Computed values

| compound | space group | system | lab value | method | remark | result |
|---|---|---|---|---|---|---|
| trigonal BaMg2FeH8 | P-3m1 | negative charge carriers (e⁻) | - | HSE06 + spin-orbit coupling | - | (S²σ/τ)_max at room temperature 12 ×10¹⁰ W/(m K² s); (S²σ/τ)_max at T = 600 K 33 ×10¹⁰ W/(m K² s); (S²σ/τ)_max at T = 900 K 56 ×10¹⁰ W/(m K² s) |
| monoclinic SrZrSi2O7 | C2 | +2% biaxial strain parallel to (001) | - | r2SCAN | - | minimum optical phonon frequency ω_min at the Γ point (imaginary modes negative) 47.40 cm-1; direction-averaged optical dielectric constant 3.191; orientationally averaged refractive index in the long-wavelength limit 1.786 |
| orthorhombic Y3Pd2Sn3 | Cmcm | - | - | r2SCAN | - | intensity reflection coefficient at 450 nm 44 %; intensity reflection coefficient at 550 nm 46 %; intensity reflection coefficient at 633 nm 46 %; intensity reflection coefficient at 650 nm 47 % |
| HfN(100)/BeTe(110) interface | - | - | - | r2SCAN+rVV10 | this method failed a lab check: work of separation | W_sep 0.918 J/m^2 |
| film of Cu2HgSiS4(110) on SrIn2O4(001) | - | - | - | r2SCAN+rVV10 with HSE06 band edges | - | valence band offset E_v(film) − E_v(substrate) 1.75 eV; conduction band offset E_c(film) − E_c(substrate) -0.0969 eV |
| orthorhombic NbFeNiRu | Pmmm | - | - | r2SCAN | - | average partial charge on niobium by Bader partitioning 1.19 e; average partial charge on iron by Bader partitioning 0.12 e; average partial charge on nickel by Bader partitioning -0.50 e; average partial charge on ruthenium by Bader partitioning -0.81 e |
| rhombohedral MgSc4Ir2Cu | R-3m | neutral vacancy on the Cu sublattice, 32-atom host supercell | - | r2SCAN | - | DOS near E_F (about ±0.4 eV) 0.644 states/eV per atom |
| YH2Br | P-3m1 | - | - | r2SCAN+rVV10 | - | cell volume per atom 15.6 A^3/atom |
| tetragonal Ba2Cu3O4Cl2(103) slab | I4/mmm | half a plane of Cu termination above O2Cl | - | r2SCAN | - | m_loc of the uppermost Cu sites 0.05 μ_B |
| half-Heusler ErPtBi(100) slab | - | half a plane of Pt termination above ErBi | - | r2SCAN | - | WF 3.84 eV |
| orthorhombic Rb2Pt3Te4 | Fmmm | - | - | PBEsol | - | B_0 19 GPa |
| Y3Ag3TeS8 | R-3m | - | - | r2SCAN + spin-orbit coupling | - | band gap E_g including spin-orbit coupling (r2SCAN) 1.60 eV |
| monoclinic KHAs2O6 | P21/c | - | - | HSE06 | - | calculated smallest valence-to-conduction band separation at the same k-point 5.14 eV; bandgap calculated with spin–orbit coupling (SOC) 5.12 eV |
| monoclinic AgCu2Al | Pm | +2.4% [010] uniaxial strain, lateral dimensions fixed | - | r2SCAN | doubtful | strain energy 4.234 meV atom⁻¹ |
| orthorhombic MoMn2Ir | Imm2 | - | - | r2SCAN + spin-orbit coupling | - | orbital contribution to the Ir magnetic moment with spins oriented along the a axis 0.009 μ_B; Ir orbital moment for magnetization along the c axis -0.014 μ_B |
| TiN/Si(001) interface | - | - | TiN on Si: Schottky barrier for electrons = 0.55 eV ((100) face, n-type, I-V), Schottky barrier for holes = 0.57 eV ((111) face, p-type, I-V) | r2SCAN with HSE06 band edges | this method failed a lab check: a barrier's change between two nitrides or other such compounds on Si or Ge | Schottky barrier height for electrons 0.628 eV; Schottky barrier height for holes 0.491 eV |